| formula | space group | theory | result |
|---|---|---|---|
| Li2AgPaS4 | P2/m | r2SCAN meta-GGA | mean Bader charge on lithium atoms 0.91 e; mean Bader charge on silver atoms 0.49 e; mean Bader charge on protactinium atoms 2.33 e; mean Bader charge on sulfur atoms -1.16 e |
| K3CmO3 | Imma | r2SCAN meta-GGA | mean Bader charge on potassium atoms 0.79 e; average Bader charge of Cm 1.89 e; mean Bader charge on oxygen atoms -1.42 e |
| Al2O3 | Pbca | r2SCAN meta-GGA | mean Bader charge on aluminum atoms 2.59 e; mean Bader charge on oxygen atoms -1.73 e |
| TiTa2W | Fm-3m | r2SCAN meta-GGA | mean Bader charge on titanium atoms 1.04 e; mean Bader charge on tantalum atoms 0.18 e; mean Bader charge on tungsten atoms -1.40 e |
| Ta3WB4 | Pm | r2SCAN meta-GGA | mean Bader charge on tantalum atoms 1.24 e; mean Bader charge on tungsten atoms 0.59 e; mean Bader charge on boron atoms -1.08 e |
| LaNi5Cu7 | Imm2 | r2SCAN meta-GGA | mean Bader charge on lanthanum atoms 1.52 e; mean Bader charge on nickel atoms -0.24 e; mean Bader charge on copper atoms -0.05 e |
| Sc5Zr | P-62m | r2SCAN meta-GGA | mean Bader charge on scandium atoms 0.71 e; mean Bader charge on zirconium atoms -3.34 e |
| La3Au4Sn2 | C2/m | r2SCAN meta-GGA | mean Bader charge on lanthanum atoms 1.62 e; mean Bader charge on gold atoms -1.04 e; mean Bader charge on tin atoms -0.35 e |
| La8GeTe4S3 | R-3m | r2SCAN+rVV10 | mean Bader charge on lanthanum atoms 1.53 e; mean Bader charge on germanium atoms -1.98 e; mean Bader charge on tellurium atoms -1.36 e; mean Bader charge on sulfur atoms -1.60 e |
| C11H23N3OS2 | P-1 | r2SCAN+rVV10 | mean Bader charge on carbon atoms 0.28 e; mean Bader charge on hydrogen atoms 0.09 e; mean Bader charge on oxygen atoms -1.18 e; mean Bader charge on nitrogen atoms -1.12 e; mean Bader charge on sulfur atoms -0.26 e |
| BaLaAlO4 | P212121 | r2SCAN meta-GGA | mean Bader charge on barium atoms 1.55 e; mean Bader charge on lanthanum atoms 2.17 e; mean Bader charge on aluminum atoms 2.53 e; mean Bader charge on oxygen atoms -1.56 e |
| C15H10Cl3HgN3O | P-1 | r2SCAN+rVV10 | mean Bader charge on mercury atoms 0.90 e; mean Bader charge on carbon atoms 0.28 e; mean Bader charge on oxygen atoms -1.23 e; mean Bader charge on nitrogen atoms -1.31 e; mean Bader charge on hydrogen atoms 0.13 e; mean Bader charge on chlorine atoms -0.41 e |
| Sr2AgSi3 | Fddd | r2SCAN meta-GGA | mean Bader charge on strontium atoms 1.39 e; mean Bader charge on silver atoms -0.69 e; mean Bader charge on silicon atoms -0.70 e |
| NbTe2 | R-3m | r2SCAN+rVV10 | mean Bader charge on niobium atoms 1.21 e; mean Bader charge on tellurium atoms -0.60 e |
| ZrTi2SnC | P4/mmm | r2SCAN meta-GGA | mean Bader charge on zirconium atoms 1.37 e; mean Bader charge on titanium atoms 1.24 e; mean Bader charge on tin atoms -1.58 e; mean Bader charge on carbon atoms -2.27 e |
| BaPtCu | P-6m2 | r2SCAN meta-GGA | mean Bader charge on barium atoms 1.30 e; mean Bader charge on platinum atoms -1.16 e; mean Bader charge on copper atoms -0.14 e |
| CrMo2S4 | C2/c | r2SCAN meta-GGA | mean Bader charge on chromium atoms 1.24 e; mean Bader charge on molybdenum atoms 1.21 e; mean Bader charge on sulfur atoms -0.92 e |
| K4CdBi2 | C2221 | r2SCAN+rVV10 | mean Bader charge on potassium atoms 0.74 e; mean Bader charge on cadmium atoms -0.24 e; mean Bader charge on bismuth atoms -1.36 e |
| Cu6InO8 | Fm-3m | r2SCAN meta-GGA | mean Bader charge on copper atoms 1.13 e; mean Bader charge on indium atoms 2.00 e; mean Bader charge on oxygen atoms -1.09 e |
| SrAg2PdF6 | P21/c | r2SCAN meta-GGA | mean Bader charge on silver atoms 0.76 e; mean Bader charge on strontium atoms 1.73 e; mean Bader charge on palladium atoms 1.09 e; mean Bader charge on fluorine atoms -0.72 e |
| Sr3Ag2Bi4 | C2/m | r2SCAN+rVV10 | mean Bader charge on strontium atoms 1.38 e; mean Bader charge on silver atoms -0.28 e; mean Bader charge on bismuth atoms -0.90 e |
| KScGeS4 | P21/m | r2SCAN+rVV10 | mean Bader charge on potassium atoms 0.85 e; mean Bader charge on scandium atoms 1.89 e; mean Bader charge on germanium atoms 1.42 e; mean Bader charge on sulfur atoms -1.04 e |
| C8H14N4O4S2Zn | C2/c | r2SCAN+rVV10 | mean Bader charge on zinc atoms 1.14 e; mean Bader charge on carbon atoms 0.77 e; mean Bader charge on oxygen atoms -1.26 e; mean Bader charge on nitrogen atoms -1.31 e; mean Bader charge on hydrogen atoms 0.25 e; mean Bader charge on sulfur atoms -0.23 e |
| ScMg3Pd2 | Fd-3m | r2SCAN meta-GGA | mean Bader charge on scandium atoms 1.52 e; mean Bader charge on magnesium atoms 1.39 e; mean Bader charge on palladium atoms -2.85 e |
| Zr5BiP2 | I4/mcm | r2SCAN meta-GGA | mean Bader charge on zirconium atoms 1.09 e; mean Bader charge on bismuth atoms -1.72 e; mean Bader charge on phosphorus atoms -1.87 e |
| Sr8P5I | I-4 | r2SCAN+rVV10 | mean Bader charge on strontium atoms 1.39 e; mean Bader charge on phosphorus atoms -2.05 e; mean Bader charge on iodine atoms -0.89 e |
| Y3PtAg2 | P-3m1 | r2SCAN meta-GGA | mean Bader charge on yttrium atoms 1.65 e; mean Bader charge on platinum atoms -2.33 e; mean Bader charge on silver atoms -1.31 e |
| Ca2Pd3GeSi4 | P-4m2 | r2SCAN meta-GGA | mean Bader charge on calcium atoms 1.41 e; mean Bader charge on palladium atoms -1.10 e; mean Bader charge on germanium atoms -0.27 e; mean Bader charge on silicon atoms 0.19 e |
| UPdSn | P63/mmc | r2SCAN meta-GGA | mean Bader charge on uranium atoms 1.04 e; mean Bader charge on palladium atoms -0.86 e; mean Bader charge on tin atoms -0.18 e |
| Rb2SrThO4 | P2/m | r2SCAN meta-GGA | mean Bader charge on rubidium atoms 0.81 e; mean Bader charge on strontium atoms 1.56 e; mean Bader charge on thorium atoms 2.62 e; mean Bader charge on oxygen atoms -1.45 e |
| Sr7Mn4O15 | P21/c | r2SCAN+U | mean Bader charge on strontium atoms 1.61 e; mean Bader charge on manganese atoms 1.96 e; mean Bader charge on oxygen atoms -1.27 e |
| AgBiVO5 | P-1 | r2SCAN meta-GGA | mean Bader charge on silver atoms 1.08 e; mean Bader charge on bismuth atoms 1.98 e; mean Bader charge on vanadium atoms 2.24 e; mean Bader charge on oxygen atoms -1.06 e |